Compound, Space group, Theory, Volume of the unit cell (Z = 2) [Å³]
triclinic Bi3AsO7, P-1, PBE, 324.7